Simulation summary

| compound | symmetry | theory | result |
|---|---|---|---|
| Sn3Si5 | Cm | DFT (LDA) | conventional cell volume 779.0 Å³; number of atoms in the cell 32 |
| ZrSiSb | #129 | vdW-DF-cx | conventional cell volume 120.0 Å³; number of atoms in the cell 6; volume per atom 20.00 Å³ |
| BaCaGe | #62 | DFT-r2SCAN | conventional cell volume 400.3 Å³; number of formula units Z 4 |
| Co4RuWSi4 | Cmmm | AM05 | conventional cell volume 242.4 Å³; number of atoms in the cell 20 |